## Hf2ZrNbS8 [Pm], sheet, 1 layer
r2SCAN+rVV10+SOC results
cleaving energy: 0.3 J m⁻²

## monoclinic ScBi$_2$SbSe$_6$ [Cm, no. 8], atomically thin sheet, number of layers: 1
rVV10 results
cleaving energy: 0.4 J m⁻²